DFT results

## B₃₆CCa₂Si₉ (space group Cm), temperature: 300 K
r2SCAN meta-GGA results
remark: metallic, and in good metals electrons carry most of the heat; the lattice part leaves out scattering by electrons, so may be too high
phonon thermal conductivity in the a direction inside one 100 nm grain: 9.3 W/m-K
κL along b in a single 100 nm grain: 8.2 W/m-K
intragrain lattice thermal conductivity along c for a grain size of 100 nm: 10 W/m-K

## Bi₅O₁₂Y₃ (space group I-43m)
r2SCAN meta-GGA results
remark: signs depend on the cell's orientation
ionic contribution to the electro-optic coefficient r41: -1.32 pm/V

## AcMg₂Pt (space group Cmcm)
r2SCAN meta-GGA results
average Bader volume per Ac atom: 30.5 Å^3
average Bader volume per Mg atom: 12.3 Å^3
average Bader volume per Pt atom: 44.6 Å^3

## Al₂MgSe₄ (space group R-3m)
r²SCAN+rVV10 results
E_exf per unit area: 14.7 meV/Å²